Calculated properties

Crystal & Space group & System & Functional & Isomer shift against CaSnO3 or SnO2 (Sn) [mm/s] & Quadrupole splitting (Sn) [mm/s] & Field gradient Vzz (Sn) [×10²¹ V/m²] & Field gradient's asymmetry (Sn) \\
\hline
ZnGa6Sn2 & C2/m & 119Sn Mössbauer spectrum & r2SCAN & 2.26 & 0.36 & -4.36 & 0.10 \\